Simulation summary

Within DFT (r2SCAN), Au2PdHf (space group No. 59) is found to have a magnetic moment of 0.00 μB per formula unit.

Within r²SCAN+rVV10, PdRb2I5 (space group No. 65) is found to have a net magnetic moment of 0.00 μB per formula unit.

NaAlO2 (space group Pna21) was studied in DFT-PBE, where its magnetic moment per formula unit equals 0.00 μB.

Within DFT-PBE, NiPtFePd (space group No. 47) is found to have a total magnetic moment per formula unit of 4.58 μ_B.

TiFeCoSi (space group F-43m) was studied in vdW-DF-cx (remark: other calculations of this phase find no net moment), where its total magnetic moment per formula unit equals 1.00 μB.

Within DFT (r2SCAN), Mn14FeCo (space group P4/mmm) is found to have a total magnetic moment per formula unit of 9.83 μB.

Within r²SCAN+rVV10, HfOCl2 (space group No. 71) is found to have a net moment per formula unit of 0.00 μB.

Within DFT (r2SCAN), CoYC (space group No. 63) is found to have a magnetic moment of 1.21 μB/formula unit.

PtYSi (space group No. 109) was studied in DFT (r2SCAN), where its net moment equals 0.00 μB/formula unit.

AlSrSiH (space group No. 156) was studied in DFT (r2SCAN), where its total spin moment per formula unit equals 0.00 μB.

YCrGeO5 (space group Pbam) was studied in r²SCAN+U, where its total magnetic moment per formula unit equals 0.00 μB.

Within r²SCAN+rVV10, germanium(IV) sulfide (space group No. 137) is found to have a magnetic moment of 0.00 μB per formula unit.

Ni2Pt3Co2Mn (space group No. 99) was studied in RPBE (remark: another spin order may be lower), where its total magnetic moment equals 9.74 μB per formula unit.

Within r²SCAN+D4, EuTiO3 (space group Pm-3m) (remark: in its own antiferromagnetic order) is found to have a magnetic moment of 0.00 μB/formula unit.

Within DFT (r2SCAN), MoScGe (space group No. 189) (remark: the magnetic order is undecided) is found to have a total spin moment of 0.79 μB per formula unit.

Within DFT (r2SCAN), Bi6RhK (space group No. 148) is found to have a net moment per formula unit of 0.00 μB.